At the DFT-r2SCAN level, hexagonal Zn<sub>3</sub>CuZr<sub>2</sub> (space group P6<sub>3</sub>/mmc) shows a closest Cu–Zn contact distance of 2.57 Å and a closest Zr–Zn contact distance of 3.00 Å. At the r2SCAN+rVV10 level, triclinic C<sub>6</sub>H<sub>6</sub>CeNO<sub>8</sub>S (space group P-1) shows an elastic constant C<sub>44</sub> of 22.4 GPa, an elastic constant C<sub>55</sub> of 14.1 GPa, an elastic constant C<sub>66</sub> of 8.3 GPa, an elastic constant C<sub>14</sub> of -3.2 GPa, an elastic constant C<sub>15</sub> of 1.7 GPa and an elastic constant C<sub>16</sub> of -2.3 GPa. At the r2SCAN+SOC level, rhombohedral ScTlSe<sub>2</sub> (space group R-3m) (remark: The undoped crystal's own electrons and holes change the coefficient by 10 μV/K or more up to 10¹⁸ per cm³ at 900 K, and the second set's often at heavier doping and lower temperature too. Those values hang on the gap, and on giving electrons and holes the same relaxation time. r2SCAN usually makes a gap too narrow. HSE06 gives these bands a gap of 0.88 eV) shows a 600 K thermoelectric power (TEP) without doping of 385 μV/K and a 900 K thermoelectric power (TEP) without doping of 251 μV/K. At the DFT-r2SCAN level, Al<sub>2</sub>Hf<sub>2</sub>O<sub>7</sub>/4H-SiC (remark: a learned potential made the glass) shows a ρ (insulator) of 6.54 g cm⁻³ and an ion-clamped dielectric constant of the insulator of 3.52. According to DFT-r2SCAN, tetragonal Zn<sub>3</sub>CuNi<sub>2</sub> (space group P4/mmm) has a mean Bader charge on nickel atoms of -0.24 e, a mean Bader charge on copper atoms of -0.14 e and a mean Bader charge on zinc atoms of 0.21 e. According to DFT-r2SCAN, Y2Zn3Ga5 (space group Ibam) has a reflectance dip wavelength of 420 nm and a reflectivity at the dip of 58 %. According to r2SCAN with HSE06's shift, amorphous Sb35As29S36 (remark: a learned potential made the glass; this method failed a lab check: Tauc gap, between like materials) has a calculated Tauc optical gap of 1.030 eV. According to r2SCAN+rVV10, orthorhombic Bi<sub>2</sub>ZnCaCs<sub>2</sub> (space group Ibam) has an energy above the convex hull of 28 meV/atom, an E<sub>coh</sub> per atom of 2.38 eV atom⁻¹, a mass per unit volume of 5.57 g cm⁻³ and an E<sub>form</sub> (SOC) of -0.611 eV atom⁻¹. At the r2SCAN+SOC level, Bi substituting for Pd (4-fold site) in trigonal Pd<sub>2</sub>Si (space group P31m) (1 in 18) shows an electronic density of states near the Fermi level (within about 0.4 eV) of 0.261 states/eV per atom. According to DFT-r2SCAN, Y4RhIr2 (space group R-3m) has a Rh-site V<sub>zz</sub> of -0.62 ×10²¹ V/m² and an EFG asymmetry (Rh) of 0.00. At the DFT-PBEsol level, Ba3Th3MoSb2 (space group P-62m) shows a magnetic moment of 0.00 Bohr magnetons per atom. At the r2SCAN+SOC level, holes in the valence band of trigonal CaSr<sub>2</sub>O<sub>3</sub> (space group P-3m1) shows a thermopower at 300 K for a doping level of 1e+18 cm⁻³ of 671 μV/K, a thermopower at 300 K for a doping level of 1e+19 cm⁻³ of 474 μV/K, a thermopower at 300 K for a doping level of 1e+20 cm⁻³ of 283 μV/K and a thermopower at 300 K for a doping level of 1e+21 cm⁻³ of 132 μV/K.